Pd4Se(100)/MgAs4(101); r2SCAN+rVV10 (remark: this method failed a lab check: work of separation); work of separation: 2.51 J/m²
Fe2Tl2Cl7 (space group Cm); r2SCAN+U+rVV10; elastic constant (C46): 2.2 GPa
FeIr (space group C2/m); DFT (r2SCAN); elastic constant (C46): -11.5 GPa
ordered Ba0.5Sr0.5C2 (space group Cm), (1,1) superlattice; hybrid DFT (HSE06); density: 3.548 g/cm³; mean distance to the nearest neighbour: 1.782 Å; lattice constant a: 7.887 Å; lattice constant b: 4.244 Å; lattice constant c: 8.027 Å; β of the conventional cell: 108.0 °
pyrochlore yttrium dititanate, holes in the valence band; HSE06 + SOC; Seebeck coefficient at 900 K (doping 1e+18 per cm³): 808 μV/K; Seebeck coefficient at 900 K (doping 1e+19 per cm³): 609 μV/K; Seebeck coefficient at 900 K (doping 1e+20 per cm³): 411 μV/K; Seebeck coefficient at 900 K (doping 1e+21 per cm³): 212 μV/K
silicon disulfide (space group I4/mcm); r2SCAN+D4; calculated band gap: 3.16 eV
ordered In0.25Ga0.5Al0.25As (space group Amm2); HISS; volume: 23.8 Å³ per atom
Sb2O3 (space group Fd-3m); hybrid DFT (HSE06); calculated band gap: 4.14 eV; vs observed: band gap 4.2 eV (senarmontite)